Simulation summary

| Formula | Symmetry | Case | measured | Theory | Remark | Result |
|---|---|---|---|---|---|---|
| tetragonal dizinc titanate | - | F substituting for O (FO), 8d (0.02, 0.26, 0.25), at the defect's most favourable chemical potentials | - | r2SCAN with HSE06 band edges | further charges may be stable | formation energy with Fermi level at valence band top (charge +1) -2.92 eV; formation energy with Fermi level at valence band top (charge 0) 0.62 eV |
| D03 Fe3Ga | Fm-3m | Ni substituting for Ga, 1 in 8 | - | DFT (LDA) | doubtful: it includes the strain energy of another functional's geometry | substitution energy 1.30 eV |
| Ba2La3Ru3 | P63/mcm | - | - | r2SCAN+rVV10 | - | net moment 0.00 μB per atom |
| HgMoO4 | C2/c | - | - | BSE on r2SCAN | - | linear dichroism of the O K edge 2.14 Mb; depth of the O K edge's first peak under the conduction band by the Bethe-Salpeter equation 0.3 eV |
| monoclinic (NH<sub>4</sub>)<sub>2</sub>CdNi(SCN)<sub>6</sub> | P2<sub>1</sub>/c | - | - | r2SCAN+rVV10 | - | magnetisation 0.053 T |
| tetragonal NbRu<sub>2</sub>Ir | P4/mmm | - | - | DFT-r2SCAN | - | theoretical band gap 0.00 eV |
| rhombohedral MgTiO<sub>3</sub>(01-12) deposited on monoclinic ScAl<sub>3</sub>N<sub>4</sub>(010) [wurtzite (11-20)] | - | - | - | r2SCAN+rVV10 | - | work of separation 2.96 J/m²; shortest distance across 1.80 Å; interface dipole 0.13 eV |
| Sr3CeTh2P6 | C2/m | - | - | r2SCAN+rVV10 | - | electrons per atom (filled shells, Ce 5d) 2.2; electrons per atom (filled shells, Ce 4f) 1.0; band centre from the valence band top (filled shells, Ce 4f) -0.52 eV; electrons per atom (filled shells, Th 6d) 2.5; electrons per atom (filled shells, Th 5f) 0.5; band centre from the valence band top (filled shells, Th 5f) -0.80 eV |
| hexagonal Ga2S3 | P61 | - | Ga2S3 (Cc): formation enthalpy = -1.065 eV/atom (298 K) | DFT-r2SCAN | - | energy of formation -0.82 eV per atom |
| Ru2AgSn4 | R-3m | - | - | WC | - | density of states within about 0.2 eV of the Fermi level 0.596 states/eV per atom |
| monoclinic LuRhF<sub>7</sub> | P2<sub>1</sub> | - | - | DFT-r2SCAN | - | hole mass (at 2° from [101]) 18 m_e; hole mass (along b) 18 m_e |
| CuAl4 | I4/m | - | - | DFT-r2SCAN | - | shear modulus 46.1 GPa; Young's modulus 120 GPa; Poisson ratio 0.31; density 3.80 g/cm³; hydrostatic bulk modulus 103 GPa; universal anisotropy index 0.21 |
| TiNi6Al | P4/mmm | - | - | DFT-r2SCAN | - | bulk modulus 209 GPa |
| L1₁-ordered PtCu | - | biaxial ε<sub>∥</sub> = +4.5%, (11-20) plane | - | MEAM (force field) | - | lowest optical phonon at the zone centre (negative if imaginary) 77.04 cm⁻¹ |
| monoclinic tellurium disulfide | C2 | p-type carriers | - | HSE06 + SOC | - | Seebeck coefficient at 900 K (doping 1e+18 per cm³) 680 μV/K; Seebeck coefficient at 900 K (doping 1e+19 per cm³) 482 μV/K; Seebeck coefficient at 900 K (doping 1e+20 per cm³) 287 μV/K; Seebeck coefficient at 900 K (doping 1e+21 per cm³) 118 μV/K |
| monoclinic C<sub>7</sub>H<sub>7</sub>N<sub>3</sub>O<sub>2</sub> | Pc | - | - | r2SCAN+rVV10 shifted to the HSE06 gap | - | refractive index at 589 nm (at 24° from a) 1.74; refractive index at 589 nm (along b) 3.57; refractive index at 589 nm (at 17° from c) 4.91 |